Computed values

HSE06 + SOC predicts that electrons as charge carriers in Ba2BiInO6 in No. 225 has a highest power factor normalised by the relaxation time at 300 K of 1.6 ×10¹⁰ W/(m K² s), a highest power factor normalised by the relaxation time at 600 K of 4.3 ×10¹⁰ W/(m K² s) and a highest power factor normalised by the relaxation time at 900 K of 7.8 ×10¹⁰ W/(m K² s).